compound & symmetry & case & method & result \\
\hline
Hg2Zn3Se4Te & R3m & +1% biaxial strain in the (0001) plane & DFT-PBEsol & lowest q = 0 optical phonon frequency ν$_{opt}$ (minus sign if imaginary) 19.48 cm^-1 \\
Lu$_2$Ge$_2$O$_7$ & P$\bar{1}$ & Ge$_{\mathrm{Lu}}$ center, 2i site at (0.23, 0.45, 0.24) & r2SCAN with HSE06 band edges & (+1/−1) defect level above the top of the valence band 2.99 eV; (+1/−1) defect level below the bottom of the conduction band 2.31 eV \\
Fm$\bar{3}$m MgO(100)/P$\bar{3}$m1 BaMg$_2$P$_2$(10$\bar{1}$1) & - & - & r2SCAN+rVV10 with HSE06 band edges & valence-band offset (MgO minus BaMg$_2$P$_2$) -2.52 eV; conduction-band offset (MgO minus BaMg$_2$P$_2$) 2.42 eV \\
barium strontium manganese telluride (BaSrMnTe$_3$) & Pnma & - & r2SCAN+rVV10 & electric field gradient V$_{zz}$ at Ba -4.07 ×10²¹ V/m²; (V$_{xx}$ − V$_{yy}$)/V$_{zz}$ at the Ba site 0.53; Ba quadrupolar coupling constant C$_Q$ (absolute value) 23.2 MHz; highest Ba NQR frequency 12.1 MHz; electric field gradient V$_{zz}$ at Sr -1.63 ×10²¹ V/m²; (V$_{xx}$ − V$_{yy}$)/V$_{zz}$ at the Sr site 0.45 \\
rubidium thallium tin chloride (RbTlSnCl$_4$) & I4mm & - & r2SCAN+rVV10 shifted to the HSE06 gap & theoretical blueshift of the absorption onset from the bandgap 0.00 eV; α at 589 nm (direct transitions only) 10 per μm; photovoltaic efficiency limit of a 0.5 μm film from direct optical transitions 22.9 % \\
AcMn2O6 & P-31m & - & r2SCAN+U & E$_{form}$ -2.32 eV/atom \\
intermetallic SrCu$_5$Ga$_2$ & Immm & - & DFT (r2SCAN) & volume-normalised absorption cross-section of a small spherical particle in water over 400–700 nm 27 μm²/μm³; volume-normalised absorption cross-section of a small spherical particle in water over 700–1350 nm 2.7 μm²/μm³ \\
Ba5Eu & Cmmm & - & DFT (r2SCAN) & electric field gradient V$_{zz}$ at Eu 2.41 ×10²¹ V/m²; (V$_{xx}$ − V$_{yy}$)/V$_{zz}$ at the Eu site 0.31; Eu quadrupolar coupling constant C$_Q$ (absolute value) 52.7 MHz; highest Eu NQR frequency 15.5 MHz \\
Cu2AlBS4 & I-4 & +0.8% biaxial strain in the (001) plane & DFT (r2SCAN) & lowest q = 0 optical phonon frequency ν$_{opt}$ (minus sign if imaginary) 88.65 cm^-1 \\
Co$_2$(AsO$_4$)Cl & P2$_1$/m & evaluated at temperature T = 600 K & r2SCAN+U & third-order anharmonic force in classically sampled thermal configurations as a percent of the harmonic force 24; four-phonon scattering as a percentage of all scattering of heat-carrying phonons 20; percentage contribution of tunneling to thermal conductivity 22 \\
Cu$_2$CdGeS$_2$Te$_2$ & Fmm2 & uniaxially strained by +1.5% along [001] & DFT (r2SCAN) & theoretical energy band gap 0.19 eV \\
Pd4Sn3Ge & Pm & - & DFT (r2SCAN) & bulk modulus 115 GPa \\
intermetallic Zr$_3$PtCu$_2$Al$_3$ & P$\bar{6}$2m & - & DFT (r2SCAN) & volume-normalised absorption cross-section of a small spherical particle in water over 400–700 nm 15 μm²/μm³; volume-normalised absorption cross-section of a small spherical particle in water over 700–1350 nm 5.0 μm²/μm³ \\
Ga$_2$TeSe$_2$ & I4$_1$md & Pr$_{\mathrm{Ga}}$ center & r2SCAN+rVV10 with HSE06 band edges & zero-phonon line for hole capture in charge state -2 1.96 eV; structural relaxation energy after a defect of charge -2 captures a hole 0.64 eV; average phonon energy for hole capture in charge state -2 13 meV; classical hole capture barrier (q = -2) 0.68 eV; free-to-bound emission peak (radiative hole capture, initial q = -2) 1.32 eV; spectral width of the emission at T = 300 K (h⁺ capture, initial q = -2) 0.43 eV \\
intermetallic Mg$_{14}$CrAl & P$\bar{6}$m2 & - & DFT (r2SCAN) & number of electrons per f.u. not assigned to any atom 1.55 \\
K$_6$Pd$_3$Br$_4$Cl$_8$ & Amm2 & - & r2SCAN+rVV10 & convex hull distance ΔE$_{hull}$ 1 meV/atom; crystal binding energy relative to isolated atoms 3.23 eV/atom; theoretical density 3.12 g/cc \\